Computed values

Calculations on the Nb2RhAl3 (10-10) surface in P63/mmc (terminated by Nb2Al over 2 Al) with r2SCAN meta-GGA yield a mean of the two principal surface stresses (tension positive) of 0.4 N/m.